{"compound": "a-Si0.54La0.4B0.06O1.77", "method": "r²SCAN+rVV10", "remark": "a learned potential made the glass", "harmonic phonon specific heat at 100 K [J/g·K]": 0.204, "harmonic phonon specific heat at 150 K [J/g·K]": 0.295, "harmonic phonon specific heat at 200 K [J/g·K]": 0.366, "harmonic phonon specific heat at 250 K [J/g·K]": 0.422, "harmonic phonon specific heat at room temperature [J/g·K]": 0.468, "harmonic phonon specific heat at 400 K [J/g·K]": 0.534}
{"compound": "ZnTa2O6", "space_group": "C2/m", "method": "DFT (r2SCAN)", "formation enthalpy [eV per atom]": -2.72}
{"compound": "RaMgSi", "space_group": "P4/nmm", "method": "DFT (r2SCAN)", "ρλ figure of merit along the worst transport axis [×10⁻¹⁶ Ω m²]": 282}
{"compound": "Ba3YSb3", "space_group": "C2/c", "method": "r²SCAN+rVV10", "electron occupation of the 5p subshell per barium atom": 6.0, "occupied Ba 5p band center relative to the valence band maximum [eV]": -13.78, "electron occupation of the 4d subshell per yttrium atom": 1.9, "electron occupation of the 5s subshell per antimony atom": 1.7, "occupied Sb 5s band center relative to the valence band maximum [eV]": -8.37, "electron occupation of the 5p subshell per antimony atom": 4.6}
{"compound": "In2Po5", "space_group": "C2/m", "method": "r²SCAN+rVV10", "V/N [Å^3/atom]": 37.2}
{"compound": "Ru4Be3Si (312) surface", "space_group": "P4/mmm", "method": "DFT (r2SCAN)", "surface formation energy [J m⁻²]": 2.74}
{"compound": "Tl3Sc2SbS6", "space_group": "C2/m", "method": "DFT (r2SCAN)", "shortest Sc–S bond length [Å]": 2.61, "shortest Sb–S bond length [Å]": 2.72, "shortest Tl–S bond length [Å]": 3.15}
{"compound": "Ni3TlBiS2", "space_group": "R-3m", "method": "DFT (r2SCAN)", "remark": "the magnetic order is undecided", "largest site-resolved magnetic moment [μ_B]": 0.10, "net magnetization [T]": 0.03, "absolute spin polarisation at the Fermi level [%]": 44, "magnetic energy difference ΔE = E_other − E_FM (lowest-energy other order) [meV per magnetic atom]": 0.5}
{"compound": "Sc6AlGaSi4", "space_group": "C2/m", "method": "vdW-DF3-opt2", "calculated bandgap energy [eV]": 0.00}
{"compound": "Ba4SnP (101) surface", "space_group": "P4/mmm", "system": "film thickness 18.2 Å", "method": "r²SCAN+SOC", "workfunction [eV]": 1.69}
{"compound": "Sn2Ge9Si", "space_group": "P3m1", "system": "Ge-site Sb (site 7 of 9), substitution level 1/36", "method": "hybrid DFT (HSE06)", "calculated HOMO-LUMO gap [eV]": 0.000}
{"compound": "CrAl3", "space_group": "P63/mmc", "method": "PBEsol+SOC", "D(E) averaged from about 0.2 eV below to about 0.2 eV above E_F [states/eV per atom]": 0.491, "maximum local spin moment [μ_B]": 2.245, "largest single-atom μ_orb (magnitude) [μ_B]": 0.011}
{"compound": "In3Ga2AsSb4", "space_group": "R3m", "method": "PET-OMAD-S (machine-learned potential)", "lowest ω_opt(Γ) (< 0 if imaginary) [cm^-1]": 26.72}
{"compound": "CsSn2MoF8", "space_group": "P-1", "method": "r²SCAN+U", "local magnetic moment on Mo [μ_B]": 1.77}
{"compound": "Ti3Rh2In3", "space_group": "P-62m", "method": "DFT (r2SCAN)", "density of electronic states at ε_F [per eV per atom]": 0.41}
{"compound": "Ca8As5S", "space_group": "I-4", "method": "r²SCAN+rVV10", "real relative permittivity (n² − k²) at 633 nm": 7.6, "absorptive part ε_2 of the complex permittivity for 633 nm light": 0.19}
{"compound": "BaPdPtZn", "space_group": "R3m", "method": "DFT (r2SCAN)", "average Bader volume per Ba atom [Å3]": 28.0, "average Bader volume per Pd atom [Å3]": 23.1, "average Bader volume per Pt atom [Å3]": 26.4, "average Bader volume per Zn atom [Å3]": 16.5}
{"compound": "La4CeN5", "space_group": "I4", "method": "DFT (r2SCAN)", "V_zz at the La nucleus [×10²¹ V/m²]": 6.55, "η_Q(La)": 0.55, "modulus of the lanthanum nuclear quadrupole coupling e²Qq/h [MHz]": 32.6, "highest ν_NQR(La) [MHz]": 6.77}
{"compound": "LaF3", "space_group": "P6_3/mmc", "method": "a fit to the RPA's screening (on r²SCAN's bands)", "screening parameter [Å⁻¹]": 1.48}
{"compound": "BaS3", "space_group": "P-42_1m", "system": "S-site O, 4e Wyckoff site, (x, y, z) = (0.18, 0.68, 0.48)", "method": "r²SCAN+rVV10 with HSE06 band edges", "remark": "further charges may be stable", "luminescence band width at room temperature for capture of an electron by the defect with charge +1 [eV]": 0.44}
{"compound": "Ba2HfMnO6", "space_group": "Fm-3m", "method": "HISS", "remark": "not the ground state", "Poisson's ratio (Voigt–Reuss–Hill average)": 0.229, "polycrystalline P-wave velocity [km/s]": 6.775, "v_t (polycrystal) [km/s]": 4.018, "θ_D from elastic constants [K]": 566.0}
{"compound": "CsInGeCl6", "space_group": "P312", "method": "r²SCAN+rVV10", "VB1–VB2 splitting [eV]": 1.32}
{"compound": "amorphous Al0.8Ta0.2O1.7/Ga2AsP", "method": "dielectric-dependent PBE0", "remark": "a learned potential made the glass; this method failed its lab check", "calculated E_g of the dielectric [eV]": 7.096}
{"compound": "Na2Cu2Si4O11 (01-1) surface", "space_group": "P-1", "system": "outermost layer Cu, subsurface NaO", "method": "DFT (r2SCAN)", "atom-projected moment m of the Cu atoms closest to the surface [μ_B]": 0.60}